{"formula": "Sr3Ca4Bi4", "sg": "Immm", "xc": "r²SCAN+rVV10", "magnetic moment on the calcium atom [μB]": 0.11}
{"formula": "Cr3Al2B2", "sg": "Cmmm", "xc": "PBEsol+DMFT", "remark": "not the ground state", "largest screened d-shell local moment in the paramagnetic phase [μB]": 2.499, "largest instantaneous d-electron local moment [μB]": 2.975}
{"formula": "Ru3PtAl4", "sg": "R-3m", "xc": "rVV10", "DOS within ~0.2 eV of EF [states/eV per atom]": 0.363}
{"formula": "BaFe2I8", "sg": "C2/m", "xc": "r²SCAN+U+rVV10", "energy above the ground-state hull [meV/atom]": 110, "crystallographic density Dx [g/cm3]": 4.37, "heat of formation with spin-orbit effects included [eV/atom]": -0.686}